Simulation summary

* tetragonal AlCdInTe4 (I-4, #82): r²SCAN+rVV10 crystallographic density D_x 5.40 g/cm^3, decomposition energy ΔE_d (compound minus competing phases) -3 meV atom⁻¹, crystal binding energy relative to isolated atoms 3.05 eV/atom
* orthorhombic N3TaTh (Pnma, #62): r²SCAN crystallographic density D_x 11.54 g/cm^3, crystal binding energy relative to isolated atoms 7.36 eV/atom
* cubic Ac2AlO6Sc (Fm-3m, #225): GGA-PBE crystallographic density D_x 8.10 g/cm^3, decomposition energy ΔE_d (compound minus competing phases) 30 meV atom⁻¹, crystal binding energy relative to isolated atoms 6.72 eV/atom
* orthorhombic FeNiO5P (Pnma, #62): r²SCAN crystallographic density D_x 4.36 g/cm^3, decomposition energy ΔE_d (compound minus competing phases) -19 meV atom⁻¹, crystal binding energy relative to isolated atoms 5.29 eV/atom
* YAlCl6 (P312): r²SCAN+rVV10 crystallographic density D_x 2.60 g/cm^3, crystal binding energy relative to isolated atoms 4.24 eV/atom
* trigonal BIO3Pb2 (P321, #150): r²SCAN+rVV10 crystallographic density D_x 6.41 g/cm^3, decomposition energy ΔE_d (compound minus competing phases) -10 meV atom⁻¹, crystal binding energy relative to isolated atoms 4.94 eV/atom
* rhombohedral DyO6Pb2Sb (R-3, #148): r²SCAN crystallographic density D_x 9.16 g/cm^3
* Mn2NBr (I-42d): r²SCAN crystallographic density D_x 4.59 g/cm^3, decomposition energy ΔE_d (compound minus competing phases) 160 meV atom⁻¹, crystal binding energy relative to isolated atoms 3.81 eV/atom
* orthorhombic RhTh (Cmcm, #63): r²SCAN crystallographic density D_x 11.99 g/cm^3, decomposition energy ΔE_d (compound minus competing phases) -131 meV atom⁻¹, crystal binding energy relative to isolated atoms 6.69 eV/atom, DOS at E_F 0.58 per eV per atom
* U2Co3Si5 (Ibam): r²SCAN crystallographic density D_x 8.91 g/cm^3, decomposition energy ΔE_d (compound minus competing phases) -11 meV atom⁻¹, crystal binding energy relative to isolated atoms 5.41 eV/atom, DOS at E_F 0.36 per eV per atom; vs lab value: density = 8.79 g/cm³ (X-ray density, X-ray diffraction)
* orthorhombic CoFe5P3 (Ama2, #40): r²SCAN crystallographic density D_x 7.31 g/cm^3, decomposition energy ΔE_d (compound minus competing phases) 13 meV atom⁻¹, crystal binding energy relative to isolated atoms 4.59 eV/atom, DOS at E_F 0.39 per eV per atom
* Rb2LiCrI6 (P-3m1): r²SCAN crystallographic density D_x 4.17 g/cm^3, decomposition energy ΔE_d (compound minus competing phases) 9 meV atom⁻¹, crystal binding energy relative to isolated atoms 2.63 eV/atom